First-principles data

Q: What does SevenNet-l3i5 (machine-learned potential) give for tetragonal RuIrGe (ruthenium iridium germanide) in P4/nmm (remark: doubtful: it relaxed to a cell whose proportions differ from the given one's by over 8%)?
A: The unit-cell volume is 88.98 Å³, the number of formula units Z is 2 and the volume per atom is 14.83 Å³.

Task: estimate the r2SCAN result for orthorhombic Pd4GeAs in Pnma.
Answer: unit-cell volume (Z = 4) 368.4 Å³

Task: estimate the r2SCAN result for trigonal BaPtBiO6 (barium platinum bismuth oxide) in P312.
Answer: unit-cell volume (Z = 1) 148.4 Å³ and volume per atom 16.49 Å³

Q: What does optB88-vdW give for trigonal ordered GeS0.5Se1.25Te0.25 in P3m1?
A: The unit-cell volume (12 atoms) is 289.5 Å³ and the volume per atom is 24.13 Å³.

Q: What does r2SCAN give for tetragonal Li2LaPd2 intermetallic in I4/mmm?
A: The unit-cell volume (Z = 2) is 196.1 Å³.

Q: What does r2SCAN+D4 give for Ru2TiSi in Fm-3m?
A: The unit-cell volume (16 atoms) is 210.4 Å³.

Q: What does PET-OMat-S (machine-learned potential) give for monoclinic ordered Mg0.25Zn0.75S0.5Se0.5 in Pm?
A: The unit-cell volume is 362.3 Å³ and the number of atoms in the cell is 16.

Q: What does HSEsol give for hexagonal YAu4Sn intermetallic in P6/mmm?
A: The unit-cell volume (6 atoms) is 120.1 Å³.